Calculated properties

| Formula | Space group | Functional | Electron population outside the atomic regions per formula unit |
|---|---|---|---|
| LaMg₉Zn₃ | C2/m, monoclinic | r2SCAN meta-GGA | 0.62 |
| LiMg3Zn | Cmcm | r2SCAN meta-GGA | 0.20 |
| Y₄NiAl | F4̄3m, cubic | r2SCAN meta-GGA | 0.31 |
| Hf₆RuZn | I4/mmm, tetragonal | r2SCAN meta-GGA | 0.23 |
| Y₅GaAl₂ | I4/mcm, tetragonal | r2SCAN meta-GGA | 0.04 |
| Sc₂C | Fd3̄m, cubic | r2SCAN meta-GGA | 0.62 |
| Ca₁₂MgCu₅ | Immm, orthorhombic | r2SCAN meta-GGA | 0.52 |
| Ca₆Ni₂Cu | Immm, orthorhombic | r2SCAN meta-GGA | 0.85 |